Simulation summary

r2SCAN+rVV10 gives Ag2Na2S4Ti [I-42m, tetragonal] (remark: elastically unstable) a ρ of 3.34 g/cm3.